Computed values

Compound, Symmetry, Case, Method, Remark, Result
Pd2Mg4Y, P42/mnm, -, r²SCAN, -, plasma frequency 4.66 eV; rms Fermi velocity 5.87 ×10⁵ m/s; resistivity times mean free path 14.3 ×10⁻¹⁶ Ω m²; lowest plasma frequency 4.21 eV; highest plasma frequency 5.45 eV; resistivity times mean free path along best axis 11.0 ×10⁻¹⁶ Ω m²
NpSbTe, P4/nmm, -, PBEsol+SOC, -, net moment 1.13 μB/atom
SnGa2MgAs4, I-42m, -, r²SCAN+rVV10 and r²SCAN, -, electron Frohlich coupling 0.081; electron polaron binding 2.7 meV; electron polaron mass 0.065 m_e; hole Frohlich coupling 0.202; hole polaron binding 6.7 meV; mean longitudinal polar phonon 33 meV
AgBaB9O15, R3c, -, r²SCAN, -, highest phonon frequency 1528 cm-1; mean phonon frequency 654 cm-1; Debye temperature of the mean phonon frequency 1254 K; widest phonon gap 147 cm-1; zero point energy 121.6 meV/atom; isochoric specific heat at 298 K 0.583 J/(g K)
Li2US4, Imma, -, r²SCAN, -, electron density of states mass 13 m_e; effective density of conduction states at 300 K 1.1e+21 per cm³; distance to the next conduction band 0.00 eV; hole mass 1.6 m_e; hole density of states mass 2.9 m_e; effective density of valence states at 300 K 1.2e+20 per cm³
Ta2C(01-11)/SrS(100) stack, -, -, r²SCAN+rVV10, this method failed a lab check: work of separation, work of separation 1.05 J/m²
monoclinic HfO2, P21/c, Sr on the Hf site, HSE, the host may rearrange around Sr_Hf(+2); the host may rearrange around Sr_Hf(+1), transition level above valence band (+2/+1) 0.38 eV; transition level below conduction band (+2/+1) 5.30 eV
CaMgSe2, P4/mmm, -, vdW-DF-cx, without LO-TO splitting, top optical phonon 238 cm-1
NiMnO3H, Cmc21, temperature: 300 K, r²SCAN+U, -, lattice thermal conductivity within one 100 nm grain (a) 25 W/(m K); lattice thermal conductivity within one 100 nm grain (b) 5.0 W/(m K); lattice thermal conductivity within one 100 nm grain (c) 8.3 W/(m K)
Sr2IrPtSn4, Amm2, -, r²SCAN, -, colour CIELAB (L*) 72; colour CIELAB (a*) 0.00; colour CIELAB (b*) 1; colour CIELAB (C*) 1
FeBaN3, P-1, -, optB88-vdW, -, density of states within about 0.4 eV of the Fermi level 0.338 states/eV per atom; spin polarisation near the Fermi level -27.49 %; largest spin moment on one atom 0.238 μB
Bi2Au5Sb2, C2/m, -, r²SCAN+rVV10, -, field gradient Vzz (Bi) 7.28 ×10²¹ V/m²; field gradient's asymmetry (Bi) 0.48; quadrupole coupling size (Bi) 74.3 MHz; highest NQR line (Bi) 12.1 MHz; field gradient Vzz (Sb) -12.8 ×10²¹ V/m²; field gradient's asymmetry (Sb) 0.24